DFT (r2SCAN) predicts that monoclinic Zr3NiPd3As4 (space group No. 6) has a n(Zr 4d) per atom summed over filled states of 3.1, a Zr 4d-band center vs. EF (occupied states) of -2.96 eV, a n(Ni 3d) per atom summed over filled states of 8.9, a Ni 3d-band center vs. EF (occupied states) of -2.03 eV, a n(Pd 4d) per atom summed over filled states of 9.2 and a Pd 4d-band center vs. EF (occupied states) of -3.72 eV. EAM (force field) gives Co5Ni3Pt2 (space group Amm2) a lowest optical phonon frequency at Γ (imaginary shown as negative) of 48.60 cm⁻¹. DFT (r2SCAN) gives a H_O center (3-fold site) in benitoite-type BaSi4O9 (1 in every 18 substituted) (remark: doubtful) an energy of substitution of 7.3 eV. r2SCAN+U shifted to the HSE06 gap gives tetragonal FeGeSbO6 (space group No. 102) an ordinary-ray index of refraction at a wavelength of 589 nm of 2.07 and a nc(589 nm) of 2.17.